Calculated properties

## CdMo6Se8 (R-3)
r2SCAN meta-GGA results
magnetic moment: 0.00 μB per formula unit

## Cs4UBr7 (C2/m)
r2SCAN+U results
magnetic moment: 3.0 μB per formula unit

## Ti2VO6 (P4_2/mnm)
r2SCAN+U results
magnetic moment: 0.00 μB per formula unit

## Li2NiMn(PO4)2 (P21/m)
r2SCAN+U results
magnetic moment: 0.00 μB per formula unit

## MgGa2C2 (P-6)
r2SCAN meta-GGA results
magnetic moment: 0.00 μB per formula unit

## UPdSb2 (P4/nmm)
HSE12s results
magnetic moment: 0.00 μB per formula unit

## BaCuIO6 (P312)
r2SCAN meta-GGA results
magnetic moment: 0.00 μB per formula unit

## MnGaSn (I4/mmm)
r2SCAN meta-GGA results
remark: the magnetic order is undecided
magnetic moment: 0.00 μB per formula unit

## brannerite-type magnesium metavanadate
r2SCAN meta-GGA results
magnetic moment: 0.00 μB per formula unit

## Ca2VO3 (Immm)
r2SCAN meta-GGA results
magnetic moment: 0.00 μB per formula unit

## SnMo2O7 (Pnma)
r2SCAN+rVV10 results
remark: the magnetic order is undecided
magnetic moment: 0.4 μB per formula unit

## Sc2GeO5 (Cmcm)
r2SCAN meta-GGA results
magnetic moment: 0.00 μB per formula unit

## ZnIn2Se4 (P3m1)
HSE06+D3 results
magnetic moment: 0.00 μB per formula unit

## GeSi7 (P-43m)
r2SCAN+rVV10 results
magnetic moment: 0.00 μB per formula unit

## Rb2TlInF6 (I4/m)
r2SCAN+rVV10 results
magnetic moment: 0.00 μB per formula unit

## L10 TiGa (P4/mmm)
r2SCAN meta-GGA results
magnetic moment: 0.00 μB per formula unit

## AgRhRuBr6 (Fdd2)
r2SCAN+rVV10 results
magnetic moment: 0.00 μB per formula unit

## orthorhombic SrNbO3
r2SCAN meta-GGA results
magnetic moment: 0.00 μB per formula unit

## Cu2MoO4 (Fddd)
r2SCAN+U+rVV10 results
magnetic moment: 0.00 μB per formula unit

## Sr3O2(SO4) (P2_1/m)
r2SCAN meta-GGA results
magnetic moment: 0.00 μB per formula unit

## VAsBr (P3m1)
DFT-LDA results
magnetic moment: 0.00 μB per formula unit

## NH4FeS2 (I-42d)
r2SCAN meta-GGA results
magnetic moment: 0.00 μB per formula unit

## FeGa3 (iron trigallide) (P4_2/mnm)
DFT (PBE) results
magnetic moment: 0.00 μB per formula unit

## TiNb3Co8 (P3m1)
WC results
remark: another spin order may be lower
magnetic moment: 2.17 μB per formula unit